Computed values

With r2SCAN+rVV10, we obtain for Ag(111) [Fm-3m] on a ZnAs(100) [Pbca] substrate a shortest distance across the interface of 2.48 Å and an interfacial dipole of -0.550 eV.

With r2SCAN+rVV10, we obtain for NbAs(001) [I41md] on an YPd3(110) [Pm-3m] substrate a shortest distance across the interface of 2.44 Å.

With r2SCAN+rVV10, we obtain for ScPd3(100) [Pm-3m] on a LaCuOSe(102) [P4/nmm] substrate a shortest distance across the interface of 2.01 Å and an interfacial dipole of 0.94 eV.

With r2SCAN+rVV10, we obtain for Co2Si(100) [Pnma] on a CaGeN2(100) [I-42d] substrate a shortest distance across the interface of 1.71 Å and an interfacial dipole of 0.520 eV.

Calculations on WSi2(110) [I4/mmm] on a MgTiO3(0001) [R-3] substrate with r2SCAN+rVV10 yield a shortest distance across the interface of 2.63 Å and an interfacial dipole of 1.11 eV.

Calculations on Cu2O(110) [Pn-3m] on a GeTe(110) [Fm-3m] substrate with r2SCAN+rVV10 yield a shortest distance across the interface of 2.36 Å and an interfacial dipole of -0.163 eV.

Calculations on I4/m Hf5Te4(110) on P63/mmc LiNbO2(0001) with r2SCAN+rVV10 yield a shortest distance across the interface of 2.77 Å and an interfacial dipole of 1.99 eV.

Calculations on P6322 CaTa4O11(10-12) on Pmc21 ScAlN2(010) [wurtzite (10-10)] with r2SCAN+rVV10 yield a shortest distance across the interface of 1.96 Å and an interfacial dipole of 1.96 eV.

With r2SCAN+rVV10, we obtain for TiGe2(111) [Fddd] on a CuAlS2(101) [I-42d] substrate a shortest distance across the interface of 2.35 Å and an interfacial dipole of -0.29 eV.

Calculations on Fm-3m LaH2(110) on I-42d ZnGeAs2(110) with r2SCAN+rVV10 yield a shortest distance across the interface of 2.67 Å and an interfacial dipole of -2.70 eV.

Calculations on Fm-3m Co2MnSi(111) on I4/mcm CsN3(100) with r2SCAN+rVV10 yield a shortest distance across the interface of 1.90 Å.

With r2SCAN+rVV10, we obtain for Fm-3m Al(100) on I4/mmm Sr2ZnN2(001), fit 2 a shortest distance across the interface of 1.90 Å and an interfacial dipole of 3.45 eV.

Calculations on Cu(111) [Fm-3m] on an InGaSb2(100) [P-4m2] [zincblende (110)] substrate with r2SCAN+rVV10 yield a shortest distance across the interface of 2.45 Å and an interfacial dipole of 0.466 eV.

Calculations on Ni3Se2(10-11) [R32] on a FeGa3(001) [P42/mnm] substrate with r2SCAN+rVV10 yield a shortest distance across the interface of 2.30 Å and an interfacial dipole of 0.59 eV.

With r2SCAN+rVV10, we obtain for Ni2In3(10-10) [P-3m1] on a BaSb2O6(10-12) [P-31m] substrate a shortest distance across the interface of 2.08 Å and an interfacial dipole of -0.301 eV.

Calculations on Nb3B4(001) [Immm] on an AlGaAs2(112) [P-4m2] [zincblende (110)] substrate with r2SCAN+rVV10 yield a shortest distance across the interface of 2.59 Å and an interfacial dipole of -0.49 eV.

Calculations on Ba3SnO(110) [Pm-3m] on a PdS(110) [P42/m] substrate with r2SCAN+rVV10 yield a shortest distance across the interface of 2.55 Å and an interfacial dipole of -3.94 eV.

Calculations on SrRuO3(010) [Pnma] on a SiB3(110) [Imma] substrate with r2SCAN+rVV10 yield a shortest distance across the interface of 1.38 Å and an interfacial dipole of 0.340 eV.

Calculations on W5Si3(101) [I4/mcm] on a SiO2(10-10) [P3221] substrate, lattice match 3 with r2SCAN+rVV10 yield a shortest distance across the interface of 1.86 Å.

Calculations on Fm-3m CoSi2(110) on Pnma YFeO3(100) with r2SCAN+rVV10 yield a shortest distance across the interface of 1.68 Å and an interfacial dipole of 0.72 eV.

Calculations on YSi2(001) [I41/amd] on a Sr2Ta2O7(010) [Cmcm] substrate with r2SCAN+rVV10 yield a shortest distance across the interface of 1.77 Å and an interfacial dipole of 1.23 eV.

Calculations on RuO2(110) [P42/mnm] on an YPO4(110) [I41/amd] substrate with r2SCAN+rVV10 yield a shortest distance across the interface of 2.18 Å and an interfacial dipole of -0.68 eV.

Calculations on Pm-3m Ti3InN(110) on Pnma LaYO3(100) with r2SCAN+rVV10 yield a shortest distance across the interface of 1.85 Å and an interfacial dipole of 1.34 eV.

With r2SCAN+rVV10, we obtain for CoSn2(101) [I4/mcm] on a PdP2O6(010) [Pmna] substrate a shortest distance across the interface of 1.97 Å.

With r2SCAN+rVV10, we obtain for Ti3SiC2(0001) [P63/mmc] on a CdAs2(100) [I4122] substrate a shortest distance across the interface of 2.50 Å and an interfacial dipole of 1.11 eV.

With r2SCAN+rVV10, we obtain for Co2Si(101) [Pnma] on a MnAs(10-10) [P63/mmc] substrate a shortest distance across the interface of 2.31 Å and a Φ(film) − Φ(substrate) of 0.06 eV.

With r2SCAN+rVV10, we obtain for P3121 GeO2(10-10) on P42/mnm SnO2(101) a shortest distance across the interface of 1.81 Å and an interfacial dipole of 2.01 eV.

Calculations on MoP(0001) [P-6m2] on a ScAl3N4(010) [Cm] [wurtzite (11-20)] substrate with r2SCAN+rVV10 yield a shortest distance across the interface of 1.98 Å and an interfacial dipole of 0.962 eV.

With r2SCAN+rVV10, we obtain for Pm-3m ErMg(100) on P-3m1 La2O3(01-11) a shortest distance across the interface of 2.11 Å and an interfacial dipole of 1.62 eV.

Calculations on WN(10-10) [P-6m2] on a PbZrO3(001) [Pbam] substrate with r2SCAN+rVV10 yield a shortest distance across the interface of 2.08 Å and an interfacial dipole of 2.41 eV.

With r2SCAN+rVV10, we obtain for Pnma Fe3C(010) on R-3c Al2O3(01-12) a shortest distance across the interface of 1.96 Å and an interfacial dipole of -0.06 eV.

Calculations on Ag(111) [Fm-3m] on a ZrO2(100) [P42/nmc] substrate, lattice match 4 with r2SCAN+rVV10 yield a shortest distance across the interface of 2.43 Å and an interfacial dipole of 0.846 eV.